First-principles data

[r2SCAN] CoPtSi4 (space group R-3m): volume per atom = 14.1 Å³ per atom
[vdW-DF-cx] Ta₃Ga₂B₂ (space group Immm): formation energy = -0.25 eV per atom